Calculated properties

With DFT (r2SCAN), we obtain for Gd2HfO5 [Cmcm] (300 K) a lattice thermal conductivity along the a axis within a single 100 nm grain of 6.6 W/(m·K), an intragrain lattice thermal conductivity along b for a grain size of 100 nm of 3.8 W/(m·K) and a phonon thermal conductivity in the c direction inside one 100 nm grain of 6.7 W/(m·K).
Calculations on Y2CSe [R3m] (at 300 K) with DFT (r2SCAN) yield a lattice thermal conductivity along the a axis within a single 100 nm grain of 7.2 W/(m·K), an intragrain lattice thermal conductivity along b for a grain size of 100 nm of 7.2 W/(m·K) and a phonon thermal conductivity in the c direction inside one 100 nm grain of 5.5 W/(m·K).
With DFT (r2SCAN), we obtain for CuRu2(P2O7)2 [P-1] (600 K) a lattice thermal conductivity along the a axis within a single 100 nm grain of 2.1 W/(m·K), an intragrain lattice thermal conductivity along b for a grain size of 100 nm of 2.1 W/(m·K) and a phonon thermal conductivity in the c direction inside one 100 nm grain of 1.6 W/(m·K).
Calculations on BaHo2PdO5 [P4/mbm] (600 K) with DFT (r2SCAN) yield a lattice thermal conductivity along the a axis within a single 100 nm grain of 1.5 W/(m·K), an intragrain lattice thermal conductivity along b for a grain size of 100 nm of 1.5 W/(m·K) and a phonon thermal conductivity in the c direction inside one 100 nm grain of 2.0 W/(m·K).
Calculations on KZn4AsP2 [R-3m] (300 K) with DFT (r2SCAN) yield a lattice thermal conductivity along the a axis within a single 100 nm grain of 1.8 W/(m·K), an intragrain lattice thermal conductivity along b for a grain size of 100 nm of 1.8 W/(m·K) and a phonon thermal conductivity in the c direction inside one 100 nm grain of 0.52 W/(m·K).
With r2SCAN+U, we obtain for NiTaO4 [P2/c] (300 K) a lattice thermal conductivity along the a axis within a single 100 nm grain of 5.8 W/(m·K), an intragrain lattice thermal conductivity along b for a grain size of 100 nm of 4.4 W/(m·K) and a phonon thermal conductivity in the c direction inside one 100 nm grain of 5.7 W/(m·K).
With DFT (r2SCAN), we obtain for MgZnO2 [R-3m] (600 K) a lattice thermal conductivity along the a axis within a single 100 nm grain of 5.2 W/(m·K), an intragrain lattice thermal conductivity along b for a grain size of 100 nm of 5.2 W/(m·K) and a phonon thermal conductivity in the c direction inside one 100 nm grain of 3.4 W/(m·K).
Calculations on SrCaZnSb2 [Cmc2_1] (300 K) with r2SCAN+rVV10 yield a lattice thermal conductivity along the a axis within a single 100 nm grain of 1.9 W/(m·K), an intragrain lattice thermal conductivity along b for a grain size of 100 nm of 1.3 W/(m·K) and a phonon thermal conductivity in the c direction inside one 100 nm grain of 1.1 W/(m·K).